Simulation summary

Calculations on YTh$_{2}$S$_{4}$ (yttrium thorium sulfide) (space group #123) with r2SCAN yield an enthalpy of formation of -2.17 eV per atom.
With HSE06, we obtain for CsGa$_{2}$OF$_{5}$ (space group #109) an enthalpy of formation of -2.66 eV per atom.
Calculations on ordered PbTe$_{0.25}$Se$_{0.75}$ (space group #221) with PBEsol yield an enthalpy of formation of -0.47 eV per atom.
Calculations on Pt$_{3}$CoSi$_{4}$ (platinum cobalt silicide) (space group #11) with SevenNet-0 (machine-learned potential) yield an enthalpy of formation of -0.66 eV per atom.